Simulation summary

Formula	Space group	Theory	Wavelength (dip in reflectance) [nm]	Reflectance (dip in reflectance) [%]
hexagonal CaAg2Ga3	P6/mmm	r²SCAN	550	51
monoclinic Ba3Zn2Ge2	C2/m	r²SCAN	440	39
ZrNiAl4	Cmcm	r²SCAN	660	55
tetragonal Sc4ZrNi	P4/mmm	r²SCAN	420	43